Calculated properties

r²SCAN gives Ce2Pt4BeSi3 (space group #115) an energy above hull (E_hull) of 4 meV atom⁻¹, an E_coh of 5.96 eV atom⁻¹, a DOS at EF of 0.73 per eV per atom, a γ_bare of 17.1 mJ/(mol K²), a density of 11 g cm⁻³ and a formation energy with SOC of -1.103 eV atom⁻¹.
r²SCAN gives Pb2P3O10 (space group #8) an energy above hull (E_hull) of 64 meV atom⁻¹, an E_coh of 4.98 eV atom⁻¹, a DOS at EF of 0.32 per eV per atom, a γ_bare of 11.4 mJ/(mol K²), a density of 5.55 g cm⁻³ and a formation energy with SOC of -1.987 eV atom⁻¹.
r²SCAN predicts that SrMg2Zn9 (space group #166) has an energy above hull (E_hull) of 15 meV atom⁻¹, an E_coh of 1.74 eV atom⁻¹, a DOS at EF of 0.29 per eV per atom, a γ_bare of 8.3 mJ/(mol K²) and a density of 5.89 g cm⁻³.
r²SCAN predicts that Ba2Mg9Al3 (space group C2/c) has an energy above hull (E_hull) of 20 meV atom⁻¹, an E_coh of 2.27 eV atom⁻¹, a DOS at EF of 0.33 per eV per atom, a γ_bare of 10.9 mJ/(mol K²) and a density of 2.70 g cm⁻³.
r²SCAN predicts that LaSc2Ga (space group #123) has an energy above hull (E_hull) of 106 meV atom⁻¹, an E_coh of 4.01 eV atom⁻¹, a DOS at EF of 0.67 per eV per atom, a γ_bare of 6.32 mJ/(mol K²) and a density of 5.08 g cm⁻³.
r²SCAN predicts that Ba3Ga8 (space group #71) has an energy above hull (E_hull) of 15 meV atom⁻¹, an E_coh of 3.15 eV atom⁻¹, a DOS at EF of 0.37 per eV per atom, a γ_bare of 9.6 mJ/(mol K²) and a density of 5.67 g cm⁻³.
r²SCAN predicts that YRh4Ga3 (space group R-3m) has an energy above hull (E_hull) of 23 meV atom⁻¹, an E_coh of 5.09 eV atom⁻¹, a DOS at EF of 0.24 per eV per atom, a γ_bare of 4.48 mJ/(mol K²) and a density of 9.77 g cm⁻³.
r²SCAN gives Zr2Cu3Zn9 (space group Cmcm) an energy above hull (E_hull) of 24 meV atom⁻¹, an E_coh of 2.81 eV atom⁻¹, a DOS at EF of 0.44 per eV per atom, a γ_bare of 14.4 mJ/(mol K²) and a density of 7.86 g cm⁻³.